With HSE06, we obtain for Li4(CN2)F2 in R-3m a unit cell volume (hexagonal axes, Z = 3) of 273.8 Å³.

Calculations on rock-salt HfN in Fm-3m with revPBE+D3 yield a unit cell volume (8 atoms) of 91.60 Å³ and a volume per atom of 11.45 Å³.

Calculations on Ba2AgLiTe2F2 in P-4m2 with PBEsol yield a cell volume (Z = 1) of 190.5 Å³.

Calculations on rhombohedral sodium metaniobate in R3c, No. 161 with AM05 yield a cell volume V (hexagonal axes) of 362.1 Å³, a number of formula units Z of 6 and a volume per atom of 12.07 Å³.

Calculations on Pb4Se3S5 in Cm with PET-OMat-S (machine-learned potential) yield a volume of the conventional unit cell (24 atoms) of 678.8 Å³ and a volume per atom of 28.28 Å³.

Calculations on rhombohedral Hg5SSeTe3 in R3m, rhombohedral with SOGGA yield a volume of the conventional unit cell (hexagonal axes) of 934.8 Å³ and a number of formula units Z of 3.

With r2SCAN, we obtain for Y$_2$Ag$_2$Mg$_2$Ga in Cm, No. 8 a cell volume of 307.1 Å³ and a number of formula units Z of 2.

With HSE06, we obtain for NiGe in I41/amd a volume of the unit cell of 101.3 Å³, a number of formula units Z of 4 and a volume per atom of 12.66 Å³.

With r2SCAN, we obtain for Tb$_2$Ni$_2$O$_7$ in Fd$\bar{3}$m, No. 227 a cell volume V of 953.9 Å³, a number of formula units Z of 8 and a volume per atom of 10.84 Å³.

Calculations on sodium bromite in P2$_1$/c, No. 14 with r2SCAN yield a unit-cell volume (16 atoms) of 271.0 Å³ and a volume per atom of 16.94 Å³.

With r2SCAN, we obtain for Ti4Ru3Al in P4/mmm a unit cell volume of 118.1 Å³ and a number of formula units Z of 1.

With r2SCAN, we obtain for Ga$_2$ReN$_3$ in Pmc2$_1$, No. 26 a cell volume V of 271.2 Å³ and a number of atoms in the cell of 24.